Compound & Symmetry & Case & Functional & Compression modulus [GPa] \\
\hline
orthorhombic RuCu$_5$ & No. 65 & at 5 GPa & PBEsol & 215 \\
tetragonal Ca$_2$InBi$_5$ & No. 139 & - & PBEsol & 48 \\
monoclinic LiCuSi$_2$B$_{12}$ & No. 9 & - & r2SCAN & 180 \\
monoclinic TiTa$_5$C$_4$ & No. 12 & - & r2SCAN & 264 \\
HfZrAl & P63/mmc & - & MACE-MPA-0 (machine-learned potential) & 111 \\
tetragonal Cd$_2$AsI & No. 122 & - & r2SCAN+rVV10 & 35 \\
cadmium thiogallate (CdGa$_2$S$_4$) & - & - & r2SCAN & 44 \\
L12 CuAu$_3$ & - & - & r2SCAN & 154 \\
NbFeRuGa & F-43m & - & r2SCAN & 202 \\
rhombohedral Sr$_3$BiO$_6$ & No. 148 & - & r2SCAN & 84 \\
Ga3AsTe3 & Pmn21 & - & r2SCAN+rVV10 & 41 \\
rhombohedral Ca$_3$Pd$_7$Ag$_2$ & No. 166 & - & r2SCAN & 106 \\